formula	symmetry	method	remark	energy of formation [eV/atom]
Zr2Ni3Al	P63/mmc	DFT-r2SCAN	-	-0.52
SrIn	Cmcm	DFT-r2SCAN	-	-0.56
CaFeNP	#129	DFT-PBEsol	-	-1.10
MnCo7	Fm-3m	DFT (LDA)	doubtful: it includes the strain energy of another functional's geometry	0.08